Computed values

| compound | symmetry | system | theory | remark | result |
|---|---|---|---|---|---|
| monoclinic VMn2SbO6 | P2_1/c, no. 14 | - | r²SCAN+U | - | bulk modulus 187 GPa |
| tetragonal Zn3NiLa2Ge4 | P-4m2, no. 115 | - | r2SCAN | - | field gradient Vzz (La) -2.77 ×10²¹ V/m²; field gradient's asymmetry (La) 0.88; quadrupole coupling size (La) 13.8 MHz; highest NQR line (La) 2.72 MHz; field gradient Vzz (Ni) -0.65 ×10²¹ V/m²; field gradient's asymmetry (Ni) 0.00 |
| substitutional Si on the Al or Ga site at the AlN/GaN(0001) heterointerface | - | at a coverage of 2.85 × 10¹⁴ atoms cm⁻² | r2SCAN | - | segregation energy (from the interior of GaN) 0.24 eV; segregation energy (from the interior of AlN) -0.51 eV; partition energy (inside AlN less inside GaN) 0.75 eV |
| tetragonal Sr4Li2Si4ON8 | P4/mnc, no. 128 | - | r²SCAN shifted to the HSE06 gap | - | refractive index at 589 nm (across c) 2.08; refractive index at 589 nm (along c) 2.06 |
| orthorhombic Ti2CaO4 | Cmcm, no. 63 | - | r²SCAN+DMFT at 600 K with no U on the anions | - | weight of the conductivity under 0.5 eV by DMFT, as a share of the bands' 82 %; daylight transmittance of a metal's 10 nm film by DMFT 81 %; solar absorptance of a flat surface by DMFT 67.7 %; absorption coefficient at 5000 nm by DMFT 20.2 per μm; reflectance at 5000 nm by DMFT 76 %; paramagnet's gap in DMFT's optics 0.0 eV |
| monoclinic GaAgSe2O8 | C2/m, no. 12 | - | HLE16 | - | calculated smallest direct gap 2.843 eV |
| trigonal Mn2HfS6 | P-3m1, no. 164 | - | r²SCAN+rVV10 | - | calculated band gap 0.2 eV |
| In0.1875Al0.8125As0.5P0.5/Al0.1875Ga0.8125As on GaAs(001) | - | - | HSE06 + spin-orbit coupling | - | electron barrier from the first layer into the second 0.096 eV; hole barrier from the first layer into the second -0.582 eV; calculated first layer's gap 2.020 eV; calculated second layer's gap 1.534 eV |
| CoPt2Ni9 | P4/mmm | - | PBEsol | - | formation energy 0.0 eV per atom |
| orthorhombic Fe5MoV6 | Immm, no. 71 | - | r2SCAN | - | elastic constant (C44) 91.4 GPa; elastic constant (C55) 94.0 GPa; elastic constant (C66) 90.9 GPa |
| orthorhombic CuCd7 | Cmmm, no. 65 | - | PBEsol | - | lowest optical phonon at the zone centre (negative if imaginary) 34.90 cm⁻¹ |
| Li2BaGeSe2S2 | Fmm2 | - | PBEsol | without LO-TO splitting | highest zone-center phonon frequency 380 cm⁻¹ |
| γ-BIBO | - | carbon substitutional on oxygen, 4e site (0.23, 0.58, 0.94) | HSE06 | - | transition level above valence band (+4/+3) 2.26 eV; transition level below conduction band (+4/+3) 2.67 eV; transition level above valence band (-1/-2) 2.73 eV; transition level below conduction band (-1/-2) 2.20 eV |
| tetragonal SnGa3Pd4La2 | P-4m2, no. 115 | - | r2SCAN | - | states at the Fermi level 0.57 per eV per atom |
| monoclinic In2MgCu2S5 | Cm, no. 8 | neutral vacant sulfur site | r2SCAN | - | change of the net moment by a vacancy 0.00 μB |
| tetragonal Pt6TiNb | P4/mmm, no. 123 | - | PBEsol | - | density 17.98 g/cm³; mean distance to the nearest neighbour 2.771 Å; lattice constant a 3.926 Å; lattice constant c 7.859 Å; mean distance from the Ti site to its 12 nearest neighbours 2.771 Å |